When Zr2AuZn6 (space group P-3m1) is calculated with DFT-r2SCAN, the real relative permittivity (n² − k²) at 633 nm is -3.2 and the imaginary part of the dielectric function at 633 nm is 19.

When Ca₂MgAl₃ (space group R3̄m, No. 166) is calculated with DFT-r2SCAN, the real relative permittivity (n² − k²) at 633 nm is -8.7 and the imaginary part of the dielectric function at 633 nm is 18.

We ran DFT-r2SCAN on Ba₂Cu₂Sn (space group C2/c, No. 15) and found that its real relative permittivity (n² − k²) at 633 nm is -3.0 and its imaginary part of the dielectric function at 633 nm is 16.

We ran DFT-r2SCAN on ScZr7 (space group Fm-3m) and found that its real relative permittivity (n² − k²) at 633 nm is -5.4 and its imaginary part of the dielectric function at 633 nm is 18.

We ran DFT-r2SCAN on MoPt₃ (space group P4/mmm, No. 123) and found that its real relative permittivity (n² − k²) at 633 nm is -16 and its imaginary part of the dielectric function at 633 nm is 32.

When Cu6Zn8Ga (space group R-3) is calculated with DFT-r2SCAN, the real relative permittivity (n² − k²) at 633 nm is -12 and the imaginary part of the dielectric function at 633 nm is 15.

When La3Pd2Sn7 (space group Cmmm) is calculated with DFT-r2SCAN, the real relative permittivity (n² − k²) at 633 nm is -2.6 and the imaginary part of the dielectric function at 633 nm is 20.

When BaCaCuGe₂Si (space group Fmmm, No. 69) is calculated with DFT-r2SCAN, the real relative permittivity (n² − k²) at 633 nm is 11 and the imaginary part of the dielectric function at 633 nm is 17.

When GaHf4Se8 (space group R-3m) is calculated with r²SCAN+rVV10, the real relative permittivity (n² − k²) at 633 nm is 14 and the imaginary part of the dielectric function at 633 nm is 3.4.

When ScMgZn₄ (space group F4̄3m, No. 216) is calculated with DFT-r2SCAN, the real relative permittivity (n² − k²) at 633 nm is -18 and the imaginary part of the dielectric function at 633 nm is 18.

When Ti₄RhCu (space group P4/mmm, No. 123) is calculated with DFT-r2SCAN, the real relative permittivity (n² − k²) at 633 nm is 0.05 and the imaginary part of the dielectric function at 633 nm is 32.

We ran DFT-r2SCAN on Hf4BiAsP2 (space group P-6m2) and found that its real relative permittivity (n² − k²) at 633 nm is 3.9 and its imaginary part of the dielectric function at 633 nm is 16.

We ran DFT-r2SCAN on BaLaMg6 (space group Amm2) and found that its real relative permittivity (n² − k²) at 633 nm is -11 and its imaginary part of the dielectric function at 633 nm is 14.

We ran DFT-r2SCAN on Sc₃Rh₂Au (space group P4/mmm, No. 123) and found that its real relative permittivity (n² − k²) at 633 nm is -5.2 and its imaginary part of the dielectric function at 633 nm is 8.1.

When CaRu₄Ge₆ (space group I4̄2m, No. 121) is calculated with DFT-r2SCAN, the real relative permittivity (n² − k²) at 633 nm is 12 and the imaginary part of the dielectric function at 633 nm is 13.

When Y₃Rh₄In (space group P4/mmm, No. 123) is calculated with DFT-r2SCAN, the real relative permittivity (n² − k²) at 633 nm is -3.1 and the imaginary part of the dielectric function at 633 nm is 14.

When NiPd2Zn4 (space group I4/mmm) is calculated with DFT-r2SCAN, the real relative permittivity (n² − k²) at 633 nm is -12 and the imaginary part of the dielectric function at 633 nm is 14.

We ran DFT-r2SCAN on Ca₂RhCuN (space group P4/mmm, No. 123) and found that its real relative permittivity (n² − k²) at 633 nm is -3.6 and its imaginary part of the dielectric function at 633 nm is 14.

When Y4N3 (space group I4/mmm) is calculated with DFT-r2SCAN, the real relative permittivity (n² − k²) at 633 nm is 2.9 and the imaginary part of the dielectric function at 633 nm is 4.8.

We ran DFT-r2SCAN on TiPdZn (space group I4mm) and found that its real relative permittivity (n² − k²) at 633 nm is 0.98 and its imaginary part of the dielectric function at 633 nm is 20.

When TiV₃C₂As₂ (space group P3m1, No. 156) is calculated with DFT-r2SCAN, the real relative permittivity (n² − k²) at 633 nm is -1.5 and the imaginary part of the dielectric function at 633 nm is 21.

When AgGa3 (space group Pmm2) is calculated with DFT-r2SCAN, the real relative permittivity (n² − k²) at 633 nm is -29 and the imaginary part of the dielectric function at 633 nm is 40.

When PdPtCuGa (space group Pmmm, No. 47) is calculated with DFT-r2SCAN, the real relative permittivity (n² − k²) at 633 nm is -6.7 and the imaginary part of the dielectric function at 633 nm is 22.

We ran DFT-r2SCAN on NiPtCu (space group P4/nmm, No. 129) and found that its real relative permittivity (n² − k²) at 633 nm is -13 and its imaginary part of the dielectric function at 633 nm is 19.

We ran DFT-r2SCAN on Y₂CoIrSi₄ (space group Amm2, No. 38) and found that its real relative permittivity (n² − k²) at 633 nm is -0.81 and its imaginary part of the dielectric function at 633 nm is 14.

We ran DFT-r2SCAN on Ca3Pt8In (space group R3m) and found that its real relative permittivity (n² − k²) at 633 nm is -2.6 and its imaginary part of the dielectric function at 633 nm is 21.

We ran DFT-r2SCAN on MoCr2Ni9 (space group P4/mmm) and found that its real relative permittivity (n² − k²) at 633 nm is -2.8 and its imaginary part of the dielectric function at 633 nm is 40.

We ran DFT-r2SCAN on Y₄Mg₃Pt₂ (space group P2/m, No. 10) and found that its real relative permittivity (n² − k²) at 633 nm is -3.6 and its imaginary part of the dielectric function at 633 nm is 14.

We ran DFT-r2SCAN on Nb₃P₂ (space group Pnma, No. 62) and found that its real relative permittivity (n² − k²) at 633 nm is 2.7 and its imaginary part of the dielectric function at 633 nm is 23.

When PdAu (space group Pmma, No. 51) is calculated with DFT-r2SCAN, the real relative permittivity (n² − k²) at 633 nm is -5.8 and the imaginary part of the dielectric function at 633 nm is 18.

We ran DFT-r2SCAN on Sc₆RhSb₂ (space group P6̄2m, No. 189) and found that its real relative permittivity (n² − k²) at 633 nm is 1.6 and its imaginary part of the dielectric function at 633 nm is 11.

When MgAg₄Zn₃ (space group P4/mmm, No. 123) is calculated with DFT-r2SCAN, the real relative permittivity (n² − k²) at 633 nm is -9.9 and the imaginary part of the dielectric function at 633 nm is 4.1.